Simulation summary

Compound  Space group  System  observed  Theory  Remark  Result
HoP  Fm-3m  -  -  DFT (r2SCAN)  -  plasma frequency ω_p 2.05 eV; Fermi-surface rms average of v_F 6.69 ×10⁵ m/s; ρ_0λ product 80.4 ×10⁻¹⁶ Ω m²
Pd5Cu7  C2/m, no. 12  -  -  DFT (r2SCAN)  -  Pd 4d orbital occupancy per atom 9.5; Pd 4d-band center vs. E_F (occupied states) -2.72 eV; Cu 3d orbital occupancy per atom 9.8; Cu 3d-band center vs. E_F (occupied states) -2.40 eV
K3SrCe2S6  C2/m  -  -  r2SCAN+rVV10  -  K 3p orbital occupancy per atom 6.0; K 3p-band center vs. E_F (occupied states) -13.71 eV; Ce 5d orbital occupancy per atom 2.0; Ce 4f orbital occupancy per atom 1.1; Ce 4f-band center vs. E_F (occupied states) -0.88 eV; S 3p orbital occupancy per atom 4.9
copper(II) tungstate (100)  P-1, no. 2  top layer O, then O, CuW, O, O and O  -  DFT (r2SCAN)  -  surface energy 0.37 J m-2
BaPt3  R-3m, no. 166  -4.5% strain along the [11-20] axis, no transverse cell relaxation  -  DFT (r2SCAN)  -  average DOS within approximately ±0.2 eV of the Fermi level 0.545 states/eV per atom; avg. Fermi velocity v_F 5.611 10⁵ m/s; total energy per atom referenced to zero strain 41.69 meV per atom; uniaxial stress (tension positive) -12.32 GPa
MnF2  Pbcn  at 300 K  -  r2SCAN+U  -  κ_L along a in a single 100 nm grain 3.3 W m⁻¹ K⁻¹; phonon thermal conductivity in the b direction inside one 100 nm grain 3.3 W m⁻¹ K⁻¹; lattice thermal conductivity κ_L of an individual 100 nm crystallite along the c axis 3.9 W m⁻¹ K⁻¹
BiScO4  Cmmm  holes  -  HSE06+SOC  -  absolute Seebeck coefficient S(T = 300 K) at doping level N = 1e+18 cm⁻³ 562 μV K⁻¹; absolute Seebeck coefficient S(T = 300 K) at doping level N = 1e+19 cm⁻³ 365 μV K⁻¹; absolute Seebeck coefficient S(T = 300 K) at doping level N = 1e+20 cm⁻³ 179 μV K⁻¹; absolute Seebeck coefficient S(T = 300 K) at doping level N = 1e+21 cm⁻³ 52 μV K⁻¹
Ba2Sr2Bi2O (001)  I4/mmm, no. 139  top layer Ba, then Bi, from the bulk band edges  -  r2SCAN+rVV10  -  valence band maximum below the vacuum level 3.19 eV
K2SrCdSb2  Pmc21, no. 26  electron carriers  -  r2SCAN+SOC  The undoped crystal's own electrons and holes change the coefficient by 10 μV/K or more up to 10¹⁸ per cm³ at 900 K, and the second set's often at heavier doping and lower temperature too. Those values hang on the gap, and on giving electrons and holes the same relaxation time. r2SCAN usually makes a gap too narrow. HSE06 gives these bands a gap of 0.73 eV  maximum S²σ/τ at 300 K 1.9 ×10¹⁰ W/(m K² s); maximum S²σ/τ at 600 K 7.7 ×10¹⁰ W/(m K² s); maximum S²σ/τ at 900 K 17 ×10¹⁰ W/(m K² s)
Mg3ZnNi2In3  P-62m, no. 189  -  -  DFT (PBEsol)  -  lowest zone-centre optic mode frequency (negative when imaginary) 74.50 cm^-1
SrIn2F6  C2/c, no. 15  -  -  DFT (r2SCAN)  -  magnitude of the In quadrupole coupling constant 384 MHz; highest NQR transition frequency for In 62.4 MHz
BaCr2As2  I4/mmm, no. 139  -  -  DFT (r2SCAN)  -  formation energy from the elements -0.74 eV per atom
VP4  C2/c  -  -  DFT (r2SCAN)  -  average vanadium spin moment with its induced spin polarisation included 1.93 μ_B
AgCu5  P4/mmm, no. 123  at a pressure of 20 GPa  -  hybrid DFT (HSE06)  without LO-TO splitting  maximum zone-center phonon frequency (no LO-TO splitting) 286 cm^-1
CsKWS4  P21/m, no. 11  -  -  r2SCAN+rVV10  -  m*_h,b 0.77 m_0; m*_h,a 1.1 m_0
Tl2CaPaS4  P2/m, no. 10  -  -  hybrid DFT (HSE06)  -  maximum magnitude of the atomic-sphere moment μ(Pa) 0.84 μ_B
AcPtAl  P213, no. 198  -  -  DFT (r2SCAN)  -  modulus of elasticity in shear 26 GPa; elastic modulus 70 GPa
ZrCu2  P6/mmm, no. 191  -  -  DFT (r2SCAN)  metallic, and in good metals electrons carry most of the heat  bulk-to-shear modulus ratio 2.45; speed of longitudinal sound waves 5.04 km/s; shear sound velocity 2.59 km/s; mean sound velocity v_m 2.90 km/s; Debye characteristic temperature 350 K; κ_ph,min 0.93 W m⁻¹ K⁻¹
L21 Fe2TiGa  -  -  -  DFT (r2SCAN)  -  ρ 7.19 g/cm^3; E_compound − E_competing phases 103 meV per atom; atomization energy per atom 4.40 eV per atom; D(E_F) 1.41 per eV per atom
NbVMo3 (010)  Cmcm, no. 63  film thickness 15.6 Å  -  hybrid DFT (HSE06)  doubtful: it includes the strain energy of another functional's geometry  surface energy 3.28 J m-2
Dy3Cu4Ge4  Immm, no. 71  -  -  DFT (r2SCAN)  -  optical dielectric constant (real part, 633 nm) 6.1; Im(ε) at 633 nm 18
H5BNCl  Cmc21  -  -  r2SCAN+rVV10  -  mean Bader charge on nitrogen atoms -1.34 e; mean Bader charge on hydrogen atoms 0.01 e; mean Bader charge on boron atoms 2.00 e; mean Bader charge on chlorine atoms -0.73 e
sapphire (aluminium oxide)  -  defect pair of Al-site Ge and Al-site Si (Ge_Al–Si_Al)  -  DFT (r2SCAN)  -  metastable charge-state transition level (+2/+1) referenced to the VBM 4.55 eV; metastable charge-state transition level (+1/0) referenced to the VBM 4.08 eV; metastable charge-state transition level (0/-1) referenced to the VBM 6.36 eV; metastable charge-state transition level (-1/-2) referenced to the VBM 5.42 eV
EuCu2Si2  I4/mmm, no. 139  -  bulk modulus = 108 GPa (polycrystal, derived from Rayleigh wave modulus assuming bulk modulus = 2 c_R, Brillouin scattering)  DFT (r2SCAN)  -  fractional change in magnetic moment per fractional change in volume 0.04; B 100 GPa